Calculated properties

Compound & Space group & Functional & Remark & Total magnetic moment per formula unit [μB] \\
\hline
CrMnNi2As2 & P-62m & PBEsol & another spin order may be lower & 5.77 \\
TiOsZnSn & F-43m & r²SCAN & - & 0.00 \\
CsAl(CO3)2 & C2 & PBE & - & 0.00 \\
MnSi2 (manganese disilicide) & Fm-3m & r²SCAN & another spin order may be lower & 2.12 \\